DFT results

When Ca2RuO4 (dicalcium ruthenate) in P21/c is calculated with r2SCAN, quasi-harmonic to first order, the mean linear thermal expansion at 300 K by r2SCAN is 4.3 10⁻⁶/K, the mean linear thermal expansion from 300 to 1000 K by r2SCAN is 6.3 10⁻⁶/K, the mean Grüneisen parameter at 300 K by r2SCAN is 0.62 and the thermal pressure coefficient at 300 K by r2SCAN is 1.67 MPa/K.